formula & space group & functional & lowest optical phonon frequency at Γ (imaginary shown as negative) [cm⁻¹] \\
\hline
TaNb₂SiC₄ & P3m1, trigonal & GGA-PBEsol & 66.68 \\
Pb₂Se₃ & R3̄m, rhombohedral & LDA & 45.77 \\
B₄N₂AsP & Pm, monoclinic & HSE12s & 175.5 \\
RhCo₂Sn & P4/mmm, tetragonal & GGA-PBEsol & 99.41 \\